DFT results

Task: estimate the DFT-HSE06 result for Sr2 Te3 Y1 [C2/m].
Answer: calculated E_gap 0.00 eV

Task: estimate the DFT (LDA) result for chalcopyrite CuAlS₂.
Answer: calculated E_gap 1.58 eV
As measured, it has a band gap of 3.5 eV (chalcopyrite).

Q: What does DFT-r2SCAN give for Si1 Ti2 [P6₃/mmc]?
A: The calculated E_gap is 0.00 eV.

Q: What does an optimally tuned hybrid with spin-orbit coupling give for Mg1 Te1 [F-43m]?
A: The calculated E_gap is 3.91 eV.
In the lab, Mg1 Te1 (F-43m) shows a band gap of 3.4 eV (zincblende, direct, low temperature).

Task: estimate the HSEsol result for C16 Co1 O48 Ti7 [P-1].
Answer: calculated E_gap 1.03 eV

Q: What does GW (G0W0 from r2SCAN) give for H1 Na1 O1 [P2₁/m]?
A: The calculated E_gap is 7.35 eV.

Task: estimate the DFT-HSE06 result for C3H8N4O2S [P21/c].
Answer: calculated E_gap 4.36 eV

Task: estimate the DFT-HSE06 result for Co2 O3 [C2/m].
Answer: calculated E_gap 2.72 eV
When Co2 O3 (phase not stated) is measured, the band gap is 1.8 eV (approximate value).

Task: estimate the DFT-HSE06 result for Pb6Si3C [I-4m2].
Answer: calculated E_gap 0.00 eV

Q: What does DFT-HSE06 give for O8 Pa1 Si2 Th1 [I-4m2]?
A: The calculated E_gap is 3.03 eV.

Q: What does HSE06 with spin-orbit coupling give for Cd1 Cu2 S1 Se3 Sn1 [Cm]?
A: The calculated E_gap is 0.68 eV.

Q: What does DFT-HSE06 give for Cs2 S3 Sn1 [C2/m]?
A: The calculated E_gap is 3.51 eV.

Q: What does HSE12 give for S1 Se7 Sn3 Ti1 [P3m1] (pressure: 2 GPa)?
A: The calculated E_gap is 0.91 eV.

Task: estimate the HISS result for the (10-11) surface of geikielite (MgTiO3) [R-3] (16.7 Å film).
Answer: calculated E_gap 5.95 eV
Measurements on bulk MgTiO3 (R-3) find a band gap of 3.7 eV (298 K).

Task: estimate the DFT-r2SCAN result for G-phase Ta₆Fe₁₆Si₇.
Answer: calculated E_gap 0.00 eV

Task: estimate the DFT-r2SCAN result for Pt1 Ta2 V1 [Ama2].
Answer: calculated E_gap 0.00 eV

Q: What does r2SCAN+rVV10 give for Cl5 Co1 La4 [C2/m]?
A: The calculated E_gap is 0.18 eV.

Task: estimate the DFT-HSE06 result for Bi1 La1 O8 V2 [I-4m2].
Answer: calculated E_gap 4.57 eV

Q: What does r2SCAN+D3(BJ)-ATM give for Nb3 S4 Se4 Ti1 [P3m1] (pressure: 4.5 GPa)?
A: The calculated E_gap is 0.00 eV.

Task: estimate the r2SCAN+rVV10 result for Br8 O1 Pu2 [Immm].
Answer: calculated E_gap 0.54 eV

Task: estimate the DFT-r2SCAN result for B6 Co20 Mn3 [Fm-3m].
Answer: calculated E_gap 0.00 eV

Q: What does DFT-HSE06 give for Ag1 Br6 Na1 Os1 [P-31c]?
A: The calculated E_gap is 1.26 eV.

Task: estimate the DFT-HSE06 result for KDyS2 [R-3m] (remark: 4f levels left out).
Answer: calculated E_gap 3.21 eV

Q: What does DFT-HSE06 give for SrReO4F [C2/m]?
A: The calculated E_gap is 5.39 eV.